First-principles data

With r2SCAN, we obtain for the 57Fe Mössbauer spectrum of Y2FeCo3Si4 (space group P-4m2) a Fe isomer shift relative to α-Fe of 0.07 mm/s, an iron quadrupole splitting Δ of -0.15 mm/s, a main component V_zz of the EFG tensor at Fe of -0.90 ×10²¹ V/m² and an asymmetry parameter of the electric field gradient at Fe of 0.00.